First-principles data

| crystal | space group | case | theory | remark | largest lasting magnetic moment of any d shell in the paramagnetic regime [μ_B] | largest equal-time local magnetic moment of any d shell [μ_B] |
|---|---|---|---|---|---|---|
| YMnAu4 | P4/mmm | - | PBEsol+DMFT | - | 3.904 | 3.984 |
| MnS₆F₂ | C2/m | free-standing 2D crystal, 1 layer | PBEsol+DMFT | not the ground state | 4.898 | 4.909 |